First-principles data

With GAM, we obtain for a neutral Hf vacancy (site 3 of 4) in monoclinic ordered Hf₀.₇₅Ti₀.₂₅N (C2/m) (cell size N_atoms = 48) a density of states within about 0.4 eV of the Fermi level of 0.331 states/eV per atom.

With DFT-r2SCAN, we obtain for trigonal calcium yttrium selenide CaY₂Se₃ (P3̄m1) a mean Bader basin volume (Ca) of 13.7 Å³, a mean Bader basin volume (Y) of 16.3 Å³ and a mean Bader basin volume (Se) of 33.7 Å³.

With r²SCAN+rVV10, we obtain for orthorhombic C₅H₉NO₃S (P2₁2₁2₁) an electrons per atom (filled shells, N 2p) of 3.7, a band centre from the valence band top (filled shells, N 2p) of -5.36 eV, an electrons per atom (filled shells, S 3p) of 4.3 and a band centre from the valence band top (filled shells, S 3p) of -2.12 eV.

Calculations on orthorhombic intermetallic WCr₅ (Cmmm) with BEEF-vdW yield a density of states within about 0.4 eV of the Fermi level of 0.769 states/eV per atom.

With DFT-r2SCAN, we obtain for monoclinic ordered MgGa₀.₅Al₀.₅ (C2/m) a mean Bader charge (Mg) of 1.50 e, a mean Bader charge (Ga) of -1.73 e and a mean Bader charge (Al) of -1.27 e.

Calculations on electrons in ilmenite NaSbO3 (R-3) with r²SCAN+SOC yield a Seebeck coefficient at 900 K (doping 1e+18 per cm³) of -526 μV/K, a Seebeck coefficient at 900 K (doping 1e+19 per cm³) of -330 μV/K and a Seebeck coefficient at 900 K (doping 1e+20 per cm³) of -150 μV/K.

Calculations on monoclinic TeS₂O₈ (C2/m) with r²SCAN and r²SCAN+rVV10 (remark: has imaginary modes) yield an electronic permittivity of 3.50, a refractive index of 1.87, a birefringence of 0.562, a reflectance below the gap of 0.092, an electronic polarisability of 15.9 Å³ per formula unit and a highest polar longitudinal frequency of 1363 cm-1.

With r²SCAN+rVV10, we obtain for triclinic HgSb₂F₁₂ (P1̄) a formation energy of -2.34 eV/atom.

Calculations on rhombohedral rubidium potassium tin oxide RbKSn₂O₃ (R3̄m) with HSE06 with spin-orbit coupling where it matters, averaged at 300 K, over all directions yield a mean hole mass in HSE06 of 0.249 mₑ.

Calculations on rhombohedral rubidium cerium terbium sulfide Rb₄Ce₃TbS₈ (R3̄m) with r²SCAN+rVV10 yield a volume of 29.0 Å³/atom.

With r²SCAN+rVV10 with HSE06 band edges, we obtain for a Te vacancy in tetragonal LiRb₅O₂Te (P4/mmm) (remark: further charges may be stable) a zero phonon line (electron capture at charge +2) of 1.39 eV, a relaxation energy (electron capture at charge +2) of 0.48 eV, a mean phonon energy (electron capture at charge +2) of 17 meV, a lower bound on the Huang Rhys factor (electron capture at charge +2) of 27.9, a classical barrier to nonradiative capture (electron capture at charge +2) of 0.42 eV and an emission peak if radiative (electron capture at charge +2) of 0.90 eV.

With r²SCAN+SOC, we obtain for hole transport in monoclinic MgAsS₃ (C2/m) a Seebeck coefficient at 300 K (doping 1e+18 per cm³) of 711 μV/K, a Seebeck coefficient at 300 K (doping 1e+19 per cm³) of 513 μV/K, a Seebeck coefficient at 300 K (doping 1e+20 per cm³) of 318 μV/K and a Seebeck coefficient at 300 K (doping 1e+21 per cm³) of 137 μV/K.

Calculations on BiCuInSe4 (C2/m) with r²SCAN+rVV10 yield a volume of 25.3 Å³/atom.

Calculations on tetragonal intermetallic TaPt₃Zn₂ (P4/mmm) (fixed VPt₃Zn₂ cell) with DFT (LDA) yield a density of states within about 0.2 eV of the Fermi level of 0.321 states/eV per atom.

Calculations on tetragonal calcium rhodium platinum nitride Ca₂RhPtN (P4/mmm) with DFT-r2SCAN yield a formation energy of -0.76 eV/atom.

With DFT-r2SCAN, we obtain for monoclinic intermetallic Ni₅Rh₂ (C2/c) a nearest neighbours (Ni–Ni) of 2.48 Å and a nearest neighbours (Ni–Rh) of 2.49 Å.